* L12 Au$_{3}$Ni: HSE conventional cell volume 63.29 Å³, number of atoms in the cell 4
* Fe$_{5}$Co$_{3}$Ni$_{2}$ (space group P4/mmm): r²SCAN unit-cell volume (Z = 1) 114.5 Å³